DFT results

Within the study of adsorption in HSE06+D4 (starting from r2SCAN+rVV10's structures), a (110)-oriented Ga2SiSe surface (space group I-42d) is found to have an E_ads(O) from HSE06+D4 of -0.17 eV, an E_ads(S) from HSE06+D4 of -0.63 eV and a difference in adsorption energies ΔE_ads(O) − ΔE_ads(S) from D4-corrected HSE06 of 0.458 eV.